First-principles data

According to DFT-PBEsol, Cd$_3$MnSe$_4$ in R3m (remark: not the ground state) has a total magnetic moment of 5.00 μB/formula unit.

At the r²SCAN+rVV10 level, MnGeSe$_4$ in C2/m (remark: another spin order may be lower) shows a total magnetic moment of 2.84 μB/formula unit.